r2SCAN+U predicts that haradaite (VSrSi2O7) has an energy above the convex hull of 0.0 meV atom⁻¹ and a crystal density of 3.74 g/cm^3. In experiments on it, the density is 3.8 g/cm³ (haradaite).